tetragonal CaTi₂Ir₃ (No. 123) by HSE06 => calculated band-gap energy 0.0 eV
tetragonal Ag₂BeSnS₄ (No. 82) by r2SCAN+rVV10 => calculated band-gap energy 1.4 eV
orthorhombic C₂H₃N₅O₂ (No. 19) by HSE06+D3(BJ) => calculated band-gap energy 4.9 eV
triclinic Cs₂Zn₅(HPO₄)₆·4H₂O (No. 2) by HSE06 => calculated band-gap energy 6.4 eV
inverse perovskite Sr₃GeO (No. 62), at 4 GPa by MN12-SX => calculated band-gap energy 0.7 eV
monoclinic Mn₆BP (No. 5) by r2SCAN => calculated band-gap energy 0.0 eV
tetragonal ruthenium(IV) oxide (RuO₂) (No. 136), (001) in-plane biaxial strain of -2.25%, no out-of-plane cell relaxation by PBEsol => calculated band-gap energy 0.0 eV [experiment: unstrained RuO2 (rutile, P42/mnm): band gap = 0 eV (metallic, no gap)]
orthorhombic MgMn₂S₄ (No. 74) by HSE06 => calculated band-gap energy 0.7 eV